Computed values

DFT (r2SCAN) run on Ti2Ir2Au (P4/mbm) finished: mean atomic volume = 15.9 Å³/atom
DFT (r2SCAN) run on B₂Fe₂Tb (I4/mmm) finished: root mean square atomic displacement (Tb, ∥ c, 298 K) = 0.062 angstrom, rms displacement of Tb perpendicular to c at 298 K = 0.070 angstrom, root mean square atomic displacement (Fe, ∥ c, 298 K) = 0.065 angstrom, rms displacement of Fe perpendicular to c at 298 K = 0.062 angstrom, root mean square atomic displacement (B, ∥ c, 298 K) = 0.103 angstrom, rms displacement of B perpendicular to c at 298 K = 0.074 angstrom
DFT (r2SCAN) run on KNa2Pu2O7 (Cmcm) finished: E above hull = 81 meV atom⁻¹, E_coh = 4.98 eV atom⁻¹, D_calc = 6.31 g/cm3, formation enthalpy with spin-orbit coupling = -2.599 eV atom⁻¹
DFT (r2SCAN) run on Ga₄Pd₃PtSr₂ (P4̄m2) finished: B0 = 90 GPa
hybrid DFT (HSE06) run on Cr3NbZr2N6 (P3m1) finished: maximum local spin moment = 2.723 μB
LAK run on rock salt NNd finished: enthalpy of formation = -1.48 eV atom⁻¹; vs experimental value: formation enthalpy = -327 kJ/mol (rock salt)
GW (G0W0@r2SCAN) run on C₃N₆Sc₂ (R3̄c) finished: theoretical Eg^dir = 5.65 eV, renormalisation factor Z at the valence-band maximum = 0.76, renormalisation factor Z at the conduction-band minimum = 0.77
SevenNet-l3i5 (machine-learned potential) run on Al₂NiPt (I4̄m2) finished: lowest Γ-point phonon frequency excluding acoustic modes (imaginary reported as negative) = 107.8 cm-1
DFT (r2SCAN) run on KS₄SiY (P2₁) finished: hole mass along the b-axis = 1.0 m_0, hole effective mass mh* at 35° from [100] = 2.6 m_0, hole effective mass at 35° from the c* axis = 9.2 m_0
r2SCAN+rVV10 run on KCu2Au3 (P6/mmm) finished: D_calc = 11.19 g/cm3, energy above the convex hull of competing phases = 57 meV atom⁻¹, E_coh = 3.55 eV atom⁻¹, total density of states (TDOS) at EF = 0.26 per eV per atom
DFT (PBEsol) run on CuIr₂Pt (P4/mmm) (remark: without LO-TO splitting) finished: highest optical phonon frequency at Γ = 242 cm-1
DFT (r2SCAN) run on Na₂CrO₄·4H₂O (001) (P2₁/c), top layer half a plane of Na, then H, O, O, H, NaOH, O₂H₂, OH, H, H, 2 O, Cr, Cr, 2 O, H, H, OH, O₂H₂, NaOH, H, O, O, H, 2 Na and H finished: Na surface-atom displacement along the outward normal, referenced to the slab center = -1.29 angstrom
r2SCAN+U run on AlVAsO6 (P42nm) finished: 4p orbital population per As atom (occupied states) = 1.2, occupied As 4p band center relative to the valence band maximum = -6.29 eV, 2p orbital population per O atom (occupied states) = 5.0, occupied O 2p band center relative to the valence band maximum = -3.42 eV
PET-OMat-S (machine-learned potential) run on ordered GaP₀.₂As₀.₂Sb₀.₆ (R3m), +0.5% uniaxial strain along [11-20] finished: E_strain = 0.147 meV atom⁻¹, σ_uniaxial (tensile > 0) = 0.373 GPa
DFT (r2SCAN) run on Ca2YPd3 (Cmmm) finished: enthalpy of formation = -0.76 eV atom⁻¹
DFT (r2SCAN) run on Ag₄AuZn₄ (I4/mmm) finished: Bader volume averaged over Ag sites = 16.9 Å³, Bader volume averaged over Au sites = 20.1 Å³, Bader volume averaged over Zn sites = 13.8 Å³
DFT (r2SCAN) run on Ga₄GeMg₅ (P4/mmm) finished: shear modulus = 24.2 GPa, elastic modulus = 63.2 GPa, ν = 0.31, D_calc = 4.24 g/cm3, bulk modulus = 54.6 GPa, universal anisotropy factor AU = 0.11
r2SCAN+rVV10 run on film of orthorhombic ScAlN₂(110) [wurtzite (10-10)] on tetragonal lead chlorofluoride (001) finished: interfacial work of separation = 0.81 J m⁻², shortest nearest-neighbour distance across the interface = 2.29 angstrom, interface dipole potential step ΔV = -2.03 eV
SevenNet-0 (machine-learned potential) run on MoW5Co2 (P-4m2) finished: Hill shear modulus = 83.07 GPa, Young's modulus (Voigt–Reuss–Hill average) = 230.4 GPa, highest Gamma-point phonon wavenumber of the calculated cell = 301.7 cm-1, E_mix (ref. Mo₃Co and W₃Co, both Pm3̄n) = -14.41 meV atom⁻¹, Poisson's ratio (Hill) = 0.387, polycrystalline longitudinal elastic wave velocity vl = 5.332 km s⁻¹
r2SCAN+rVV10 run on AuSbSr (I4₁md) finished: shear modulus = 25 GPa, elastic modulus = 65 GPa
r2SCAN+rVV10 run on Sc₂Te₄Y (001) (C2/m), top layer half a plane of Sc, then Te finished: average surface energy = 0.96 J m⁻², half the trace of the mean surface stress tensor (tensile positive) = -0.3 N/m
DFT (r2SCAN) run on BiNiSe (P2₁3) finished: phonon contribution to the Helmholtz free energy (T = 50 K) = 24 meV atom⁻¹, phonon contribution to the Helmholtz free energy (T = 100 K) = 19 meV atom⁻¹, phonon contribution to the Helmholtz free energy (T = 200 K) = -4 meV atom⁻¹, phonon contribution to the Helmholtz free energy (T = 298 K) = -39 meV atom⁻¹, phonon contribution to the Helmholtz free energy (T = 600 K) = -188 meV atom⁻¹, phonon contribution to the Helmholtz free energy (T = 1000 K) = -447 meV atom⁻¹
DFT (r2SCAN) run on C₇K₂N (P3m1) finished: mean atomic volume = 15.2 Å³/atom
PET-MAD-S 1.6 (machine-learned potential) run on Al₅RhTi₂ (Cmmm) finished: mean atomic volume = 15.0 Å³/atom